r2SCAN+rVV10 predicts that Pm-3m SrTiO<sub>3</sub>(100) with a Fm-3m Al(100) overlayer (remark: this method failed a lab check: work of separation) has a work of separation per unit area of 1.56 J m⁻².
r2SCAN meta-GGA gives La6MnGe2S14 (P3) (at 600 K) a κ<sub>L</sub> of 1.0 W/(m K), a phonon thermal conductivity of the isotopically pure crystal of 1.0 W/(m K), a phonon thermal conductivity κ<sub>ph</sub> in grains of size 100 nm of 0.85 W/(m K), a phonon thermal diffusivity of 0.61 mm²/s, a volumetric heat capacity at constant volume of 1.71 MJ/(m³ K) and a heat-capacity-weighted anharmonic linewidth-to-frequency ratio in percent of 5.3.
SevenNet-0 (machine-learned potential) predicts that BaCu<sub>2</sub>SiSe<sub>4</sub> (No. 23) has an average volume per atom of 25.5 Å³/atom.
DFT (PBEsol) gives Mo6IrSi (Pm-3) an average volume per atom of 14.8 Å³/atom.